First-principles data

According to PBE+D3, rutile-type cobalt(II) fluoride (remark: D3 may have made this false) has a bulk elastic modulus of 107 GPa. Experimentally, CoF2 (P42/mnm) has a bulk modulus of 102 GPa.

At the HSE06 level, Fe₃Ga₂Ge₄ (Cmcm) shows a theoretical energy gap of 0.0 eV.

At the SevenNet-l3i5 (machine-learned potential) level, Hf₄Pd₅In (P4/mmm) shows an enthalpy of formation of -0.6 eV/atom.

At the r2SCAN+rVV10 level, Tl5PaS6 (C2/m) shows a partial DOS of Tl 6s states at EF per eV and Tl atom of 0.50, a partial DOS of Tl 6p states at EF per eV and Tl atom of 0.074, a partial DOS of Pa 6d states at EF per eV and Pa atom of 0.75, a partial DOS of Pa 5f states at EF per eV and Pa atom of 0.48 and a partial DOS of S 3p states at EF per eV and S atom of 0.43.

According to r2SCAN+rVV10, amorphous (SiO₂)₀.₇₅₈(B₂O₃)₀.₁₇₄(Al₂O₃)₀.₀₆₈ (remark: a learned potential made the glass; the cells have voids) has a harmonic heat capacity at 100 K of 0.280 J g⁻¹ K⁻¹, a harmonic heat capacity at 150 K of 0.432 J g⁻¹ K⁻¹, a harmonic heat capacity at 200 K of 0.563 J g⁻¹ K⁻¹, a harmonic heat capacity at 250 K of 0.676 J g⁻¹ K⁻¹, a harmonic heat capacity at room temperature of 0.772 J g⁻¹ K⁻¹ and a harmonic heat capacity at 400 K of 0.922 J g⁻¹ K⁻¹.

At the r2SCAN+U level, manganese tetrafluoride (I4₁/a) shows an atomic volume of 12 Å³/atom.

At the r2SCAN with HSE06 band edges level, N substituting for Ge in dicalcium germanide (Fm3̄m) (growth conditions giving the lowest defect formation energy) shows a ΔEf(q = +1) with the Fermi energy at the VBM of 1.35 eV and a ΔEf(q = 0) with the Fermi energy at the VBM of 2.36 eV.

According to r2SCAN, Co8Zn (I4/mmm) has a m(Zn) of -0.06 μB.

According to r2SCAN+rVV10, Tl3Ge2Br2Cl5 (I4/mmm) has a convex hull distance ΔE_hull of 46 meV per atom, a cohesive energy per atom of 3.04 eV/atom, a ρ of 5.19 g/cc and a ΔEf with SOC of -0.933 eV/atom.

According to r2SCAN+rVV10, monolayer phosphorene stacked on monolayer WS₂ has a binding energy between the layers of 18.81 meV/Å^2, an interlayer distance d of 3.449 Å and an interfacial dipole step ΔV of 0.036 eV.

At the r2SCAN level, Mg₅MnRh₆ (Cmmm) shows an elastic constant C11 of 241 GPa, an elastic constant C12 of 66.5 GPa, an elastic constant C13 of 97.5 GPa, an elastic constant C22 of 241 GPa, an elastic constant C23 of 97.9 GPa and an elastic constant C33 of 208 GPa.

At the r2SCAN+rVV10 level, K₃ZnIn₃Br₈ (R3̄m) shows an avg. Bader charge (K) of 0.84 e, an avg. Bader charge (Zn) of 1.11 e, an avg. Bader charge (In) of 0.72 e and an avg. Bader charge (Br) of -0.72 e.

According to r2SCAN + SOC, conduction-band electrons in Ba₄Sn₃O₁₀ (I4/mmm) has a peak τ-scaled power factor σS²/τ at room temperature of 2.7 ×10¹⁰ W/(m K² s), a peak τ-scaled power factor σS²/τ at 600 K of 6.9 ×10¹⁰ W/(m K² s) and a peak τ-scaled power factor σS²/τ at 900 K of 11 ×10¹⁰ W/(m K² s).

According to r2SCAN+rVV10 with HSE06 band edges, an orthorhombic K₂Se₃(010)/cubic Cs₂TeCl₆(100) junction, coincidence cell 3 has a valence-band edge of the film above that of the substrate of 1.98 eV and a conduction-band edge of the film above that of the substrate of 0.278 eV.

At the LDA level, B2 cesium chloride shows a highest Γ phonon frequency (with NAC) of 169 cm⁻¹ and a νLO(Γ) of 169 cm⁻¹. In the lab, CsCl (Pm-3m) shows a zone-centre LO phonon of 165 cm⁻¹ (CsCl type, infrared reflectivity oscillator fit).

At the r2SCAN level, Sc₂ZrZn₆ (P6/mmm) shows a plasma energy of 4.52 eV, an rms band velocity at the Fermi level of 4.99 ×10⁵ m/s, an interconnect figure of merit ρλ of 12.8 ×10⁻¹⁶ Ω m², a minimum plasma frequency of 3.77 eV, a largest principal plasma frequency of 5.73 eV and a ρλ along the most favorable axis of 8.12 ×10⁻¹⁶ Ω m².

At the r2SCAN level, Sr₂BiIrO₆ (R3̄) shows an elastic constant C11 of 221 GPa, an elastic constant C12 of 120 GPa, an elastic constant C13 of 89.2 GPa, an elastic constant C33 of 174 GPa, an elastic constant C44 of 32.3 GPa and an elastic constant C14 of -17.4 GPa.

According to r2SCAN, AlPSSe₃ (P1) has an electron band mass of 0.70 m0.

According to r2SCAN, Nb2CrCo3 (R-3m) has an avg. Bader charge (Nb) of 0.89 e, an avg. Bader charge (Cr) of 0.21 e and an avg. Bader charge (Co) of -0.66 e.

At the r2SCAN level, CrCmO₄Cl (C2/m) shows an avg. Bader charge (Cr) of 2.22 e, a mean net Bader charge per curium atom of 2.23 e, an avg. Bader charge (Cl) of -0.68 e and an avg. Bader charge (O) of -0.94 e.

According to r2SCAN+rVV10 shifted to the HSE06 gap, C₂₁H₁₃NOS₂ (P1̄) has a theoretical energy difference ΔE (absorption onset minus band gap) of 0.33 eV, a photon energy at which the direct absorption coefficient reaches 10 μm⁻¹ of 2.42 eV, an α at 589 nm (direct transitions only) of 0.13 per μm and an ideal solar cell efficiency for a 0.5 μm thick absorber with direct absorption only of 14.6 %.

According to r2SCAN, Ba₆Ir₅Te₁₆ (C2/m) has an enthalpy of formation of -1.0 eV/atom.

At the r2SCAN level, Ni₃Sb₂Te₂ (C2/m) shows an imaginary dielectric function ε2 (interband only) at 3 eV of 13 and an imaginary dielectric function ε2 (interband only) at 5 eV of 7.4.

According to r2SCAN+rVV10, W2TiCr3 (Amm2) has an enthalpy of formation of 0.1 eV/atom.

According to r2SCAN, Mg₂(O₂)F₅ (Cmmm) has a m(O) of 0.29 μB.

According to r2SCAN, CeDyHo₂N₄ (P2/m) has a net moment μ_net not counting the 4f electrons of Dy and Ho of 0.00 μB per formula unit.

At the HSE06 level, Rb₂Ag₂US₄ (C2/m) shows a theoretical Eg (direct) of 2.31 eV.

According to r2SCAN, CrIr₂Al₈ (Immm) has a Cr–Al nearest-neighbor distance of 2.55 Å and an Ir–Al nearest-neighbor distance of 2.56 Å.

According to PBEsol, PbRuF₆ (R3̄) (in the PbMnF₆ lattice) has a DOS within ~0.2 eV of EF of 0.848 states/eV per atom, a near-EF spin polarization of -100 % and a maximum local spin moment of 1.243 μB.

According to r2SCAN, Rb₃Li₂I₅ (Immm) (remark: doubtful: the cell's symmetry or starting geometry may have kept it from a lower structure) has a ρ of 3.868 g/cc, a unit cell dimension a of 4.558 Å, a lattice constant b of 6.248 Å and a lattice constant c of 27.28 Å.

At the r2SCAN level, BeGaAsTe (P3m1) shows a high-frequency dielectric constant of 8.99.

According to r2SCAN, the random-alloy phase of SrNb₀.₅Ti₀.₅O₃ (Pm3̄m) has an atomic volume of 13 Å³/atom.